compound & space group & theory & remark & result \\
\hline
GdCo2Si2 & I4/mmm & DFT-PBEsol & - & total magnetic moment per formula unit 0.00 μB \\
Cr$_{5}$FeH$_{10}$Mn$_{4}$ & P4/m, #83 & DFT-r2SCAN & - & total magnetic moment 0.00 μB per formula unit \\
CaLaMnNbO6 & P21 & DFT-r2SCAN & - & total magnetic moment 0.00 μB/formula unit \\
rubidium dititanate & C2/m, #12 & r2SCAN+U & - & net magnetic moment 0.00 μB/formula unit \\
STiY & P4/nmm, #129 & DFT (LDA) & - & total spin moment 0.27 μB per formula unit \\
RbInSe2 & I4/mcm & r2SCAN+rVV10 & - & total magnetic moment 0.00 μB per formula unit \\
BiCuTe$_{2}$ & P3m1, #156 & DFT-r2SCAN & - & total spin moment 0.00 μB per formula unit \\
Ba$_{2}$BiO$_{6}$Yb & R-3, #148 & DFT-r2SCAN & the magnetic order is undecided & magnetic moment 0.00 μB/formula unit \\
At$_{2}$HNp & R3m, #160 & r2SCAN+rVV10 & - & magnetic moment 0.00 μB/formula unit \\
Ta$_{13}$W$_{3}$ & Amm2, #38 & DFT-r2SCAN & - & net magnetic moment 0.00 μB per formula unit \\
PtS$_{2}$Se$_{2}$V & Pm, #6 & HSE06+D3(BJ) & another spin order may be lower & magnetic moment 1.00 μB per formula unit \\
Ag$_{2}$Cr$_{2}$PdS$_{6}$ & C2/m, #12 & DFT-r2SCAN & - & total spin moment 0.00 μB/formula unit \\